DFT results

formula; symmetry; case; theory; remark; result; lab value
tetragonal Ir3Zn; I4/mmm; substitutional gallium impurity at the zinc site (Ga_Zn), 1 in 8; r²SCAN+SOC; -; substitution energy -0.33 eV; -
(111) cubic LiMgPt2 surface; Fm-3m; -; DFT (r2SCAN); -; surface energy 1.71 J/m2; -
orthorhombic La6RhZn5; Immm; -; DFT (r2SCAN); -; "field gradient Vzz (Rh) 3.90 ×10²¹ V/m²; field gradient's asymmetry (Rh) 0.71"; -
monoclinic CuMnCl6; C2/m; -; r²SCAN+U+rVV10; -; mean electron effective mass 4.40 m_e; -
monoclinic Na2In2RhO6; C2/m; -; hybrid DFT (HSE06); -; sizes of the largest moments within atomic spheres (Rh) 0.64 μB; -
Mn6GePo4; I4/mmm; transition: Néel; HSE06 fit to orders, Monte Carlo; -; Néel temperature by the fit to orders in HSE06 359 K; -
(110) cubic NbRhCoGa surface; F-43m; 10.7 Å film; DFT-PBEsol; -; "density of states within about 0.2 eV of the Fermi level 0.734 states/eV per atom; spin polarisation near the Fermi level 15.22 %; largest spin moment on one atom 1.092 μB"; -
orthorhombic ZrV2C; Cmmm; -; r²SCAN+rVV10; the magnetic order is undecided; "largest atomic moment 0.20 μB; magnetisation 0.00 T; size of the spin polarisation at Fermi level 0.00 %; lead of parallel spins over the best other order -1 meV per magnetic atom"; -
MgTe; P42/mnm; +0.5% uniaxial strain along [100]; r²SCAN+SOC; -; computed band gap 2.88 eV; unstrained MgTe (phase not stated): band gap 3.5 eV (approximate value)
trigonal ordered Cs1.5Li0.5MgCl4; P-3m1; -; r²SCAN+rVV10; -; "energy above hull 54 meV/atom; cohesive energy 3.56 eV/atom; density 2.91 g/cm³"; -
hexagonal Zr3Rh2Ga4; P-6; -; DFT (r2SCAN); -; bulk modulus 146 GPa; -
K2Li2PaSe4; C2/m; -; r²SCAN+rVV10; -; "quadrupole coupling size (Li) 0.032 MHz; highest NQR line (Li) 0.018 MHz"; -
monoclinic CaBi4O9; P2/c; -; hybrid DFT (HSE06); -; computed band gap 2.16 eV; -
triclinic Na2LaHgF8; P-1; -; DFT (r2SCAN); -; "mean Bader basin volume (Na) 8.4 Å³; mean Bader basin volume (La) 17.9 Å³; mean Bader basin volume (Hg) 16.0 Å³; mean Bader basin volume (F) 15.1 Å³"; -
monoclinic Sc2Ni5B4; C2; -; DFT (r2SCAN); -; "plasma frequency 3.13 eV; rms Fermi velocity 2.51 ×10⁵ m/s; resistivity times mean free path 13.7 ×10⁻¹⁶ Ω m²; lowest plasma frequency 1.96 eV; highest plasma frequency 3.98 eV; resistivity times mean free path along best axis 8.80 ×10⁻¹⁶ Ω m²"; -
orthorhombic Ti6CdSn; Pmm2; -; PET-OMAD-S (machine-learned potential); -; formation energy -0.17 eV/atom; -
triclinic ZnSnF4; P1; -; DFT (r2SCAN); -; "electrons per atom (filled shells, Zn 3d) 10; band centre from the valence band top (filled shells, Zn 3d) -4.21 eV; electrons per atom (filled shells, Sn 5s) 1.7; band centre from the valence band top (filled shells, Sn 5s) -3.32 eV; electrons per atom (filled shells, Sn 5p) 0.9; band centre from the valence band top (filled shells, Sn 5p) -3.47 eV"; -
orthorhombic V12MnSn3; Pmmm; -; DFT (r2SCAN); -; volume 14.6 Å³/atom; -
monoclinic FrMn5Se8; C2/m; -; DFT (r2SCAN); -; "mean Bader basin volume (Fr) 37.6 Å³; mean Bader basin volume (Mn) 11.4 Å³; mean Bader basin volume (Se) 29.2 Å³"; -
C5H6Br2N2; Cmce; -; hybrid DFT (HSE06); -; "computed least direct gap 3.86 eV; computed band gap with spin-orbit coupling 3.80 eV"; -
monoclinic LiLa4ScTiO10; P2_1; -; DFT (r2SCAN); -; net magnetic moment 0.00 μB/atom; -
tetragonal CaIrPN; P4/nmm; -; DFT (r2SCAN); -; computed band gap 0.00 eV; -
rhombohedral SrRhCu2Ga4; R-3m; -; DFT (r2SCAN); -; bulk modulus 82 GPa; -
rhombohedral Ba2Sr(BO3)2; R-3m; -; DFT (r2SCAN); -; "gap slope with pressure 77.8 meV/GPa; computed gap slope with log volume -5.85 eV; computed least direct gap slope with log volume -5.85 eV; hydrostatic bulk modulus 75.1 GPa"; -
hexagonal ScHBr2; P6_3/mmc; -; r²SCAN+rVV10; -; "field gradient Vzz (Sc) 1.62 ×10²¹ V/m²; field gradient's asymmetry (Sc) 0.00; quadrupole coupling size (Sc) 8.62 MHz; highest NQR line (Sc) 1.85 MHz; field gradient Vzz (H) -0.50 ×10²¹ V/m²; field gradient's asymmetry (H) 0.00"; -
orthorhombic KLiO; Cmce; -; DFT (r2SCAN); -; distance to the next valence band 0.00 eV; -
tetragonal Pd2Pt2Al; I4/mmm; +1% uniaxial strain along [100]; PBEsol+DMFT; -; "largest lasting moment of a d shell in the paramagnet 0.018 μB; largest instantaneous moment of a d shell 0.693 μB; mass enhancement of the quasiparticles 1.006"; -
hexagonal V2Fe3Ge; P6_3/mmc; -; DFT (r2SCAN); -; "interband ε2 (3 eV) 21; interband ε2 (5 eV) 7.1"; -
Ga3Al2B10P15; P1; close pair; hybrid DFT (HSE06); doubtful: the reference from which the result counts may be unsound; interaction energy of the pair (negative for attraction) 0.163 eV; -
TmPO4; I41/amd; at 600 K; DFT (r2SCAN); -; "lattice thermal conductivity within one 100 nm grain (a) 4.9 W/(m K); lattice thermal conductivity within one 100 nm grain (b) 4.9 W/(m K); lattice thermal conductivity within one 100 nm grain (c) 6.2 W/(m K)"; -
cubic ordered Mg0.75Hg0.25Se; P-43m; +0.8% biaxial strain in the (111) plane; MS2; -; computed band gap 1.75 eV; -
LaNiAl4Ge2; R-3m; -; DFT (r2SCAN); -; volume 19.5 Å³/atom; -